1. As₂Te₂S in R3̄m, #166, start: r²SCAN: GW (G0W0 from r²SCAN) computed band gap 0.94 eV
2. melt-quenched amorphous 66.7SiO₂-23.3Na₂O-10Li₂O (mol%): r²SCAN+rVV10 (remark: a learned potential made the glass; this method failed its lab check; its conductivities tend to be low) Allen-Feldman thermal conductivity at 300 K 0.773 W/(m K), thermal diffusivity at 300 K 0.377 mm²/s